At the r2SCAN+U level, monoclinic W2O5 (space group P2/m) shows an elastic modulus c46 of -1.0 GPa.

According to r²SCAN, orthorhombic Mg3Hf2In3 (space group Pmmm) has an elastic modulus c11 of 138 GPa, an elastic modulus c12 of 42.8 GPa, an elastic modulus c13 of 55.1 GPa, an elastic modulus c22 of 135 GPa, an elastic modulus c23 of 46.3 GPa and an elastic modulus c33 of 141 GPa.